Simulation summary

Calculations on Ca2La2Rh3 (R-3m) with r²SCAN yield an elastic constant (C11) of 83.2 GPa, an elastic constant (C12) of 48.1 GPa, an elastic constant (C13) of 52.9 GPa, an elastic constant (C33) of 67.9 GPa, an elastic constant (C44) of 31.4 GPa and an elastic constant (C14) of 16.1 GPa. With r²SCAN, we obtain for tetragonal NpNa₄O₅ (#87) an elastic constant (C16) of -5.9 GPa. Calculations on rhombohedral CuRh₄Fe₃ (#166) with r²SCAN yield an elastic constant (C11) of 364 GPa, an elastic constant (C12) of 155 GPa, an elastic constant (C13) of 132 GPa, an elastic constant (C33) of 382 GPa, an elastic constant (C44) of 80.3 GPa and an elastic constant (C14) of -32.7 GPa. With r²SCAN, we obtain for tetragonal IrSr₂O₄ (#139) an elastic constant (C11) of 276 GPa, an elastic constant (C12) of 126 GPa, an elastic constant (C13) of 69.7 GPa, an elastic constant (C33) of 264 GPa, an elastic constant (C44) of 61.2 GPa and an elastic constant (C66) of 47.9 GPa. Calculations on tetragonal NiMgCa₂Sr (#123) with r²SCAN yield an elastic constant (C11) of 54.0 GPa, an elastic constant (C12) of 13.6 GPa, an elastic constant (C13) of 14.4 GPa, an elastic constant (C33) of 55.8 GPa, an elastic constant (C44) of 15.5 GPa and an elastic constant (C66) of 13.9 GPa. With r²SCAN, we obtain for CaCu3Ga2Ru2O12 (C2/m) an elastic constant (C44) of 105 GPa, an elastic constant (C55) of 105 GPa, an elastic constant (C66) of 97.9 GPa, an elastic constant (C15) of -0.3 GPa, an elastic constant (C25) of -0.6 GPa and an elastic constant (C35) of -4.0 GPa. With r²SCAN, we obtain for monoclinic Be₂RbF₅ (#5) an elastic constant (C11) of 57.5 GPa, an elastic constant (C12) of 14.3 GPa, an elastic constant (C13) of 15.9 GPa, an elastic constant (C22) of 40.4 GPa, an elastic constant (C23) of 9.0 GPa and an elastic constant (C33) of 27.6 GPa. With r²SCAN, we obtain for orthorhombic Sc₃Se₄ (#65) an elastic constant (C11) of 108 GPa, an elastic constant (C12) of 25.5 GPa, an elastic constant (C13) of 47.8 GPa, an elastic constant (C22) of 163 GPa, an elastic constant (C23) of 22.8 GPa and an elastic constant (C33) of 131 GPa. With r²SCAN, we obtain for triclinic AgB₂S₄O₁₆ (#2) an elastic constant (C45) of -1.5 GPa, an elastic constant (C46) of 9.1 GPa and an elastic constant (C56) of -3.2 GPa. Calculations on cubic InCuNiMg (#216) with r²SCAN yield an elastic constant (C11) of 134 GPa, an elastic constant (C12) of 94.3 GPa and an elastic constant (C44) of 80.0 GPa. Calculations on Li4NH (I41/a) with r²SCAN yield an elastic constant (C11) of 92.7 GPa, an elastic constant (C12) of 19.4 GPa, an elastic constant (C13) of 19.3 GPa, an elastic constant (C33) of 131 GPa, an elastic constant (C44) of 35.8 GPa and an elastic constant (C66) of 8.9 GPa. With r²SCAN, we obtain for tetragonal Ni₅GeAs (#123) an elastic constant (C11) of 274 GPa, an elastic constant (C12) of 129 GPa, an elastic constant (C13) of 173 GPa, an elastic constant (C33) of 232 GPa, an elastic constant (C44) of 95.2 GPa and an elastic constant (C66) of 61.8 GPa. With r²SCAN, we obtain for ScTiSbO6 (P-31c) an elastic constant (C11) of 341 GPa, an elastic constant (C12) of 154 GPa, an elastic constant (C13) of 116 GPa, an elastic constant (C33) of 218 GPa, an elastic constant (C44) of 96.6 GPa and an elastic constant (C15) of 10.9 GPa. Calculations on rhombohedral Co₇Mn₂Nb₃ (#166) with r²SCAN yield an elastic constant (C11) of 269 GPa, an elastic constant (C12) of 136 GPa, an elastic constant (C13) of 89.8 GPa, an elastic constant (C33) of 253 GPa, an elastic constant (C44) of 77.4 GPa and an elastic constant (C14) of 6.5 GPa. Calculations on α-Al₃Dy with r²SCAN yield an elastic constant (C11) of 156 GPa, an elastic constant (C12) of 36.0 GPa, an elastic constant (C13) of 40.8 GPa, an elastic constant (C33) of 187 GPa and an elastic constant (C44) of 78.7 GPa. Calculations on monoclinic ordered Cs₀.₄Li₀.₆I (#12) with r2SCAN+rVV10 yield an elastic constant (C46) of 0.3 GPa.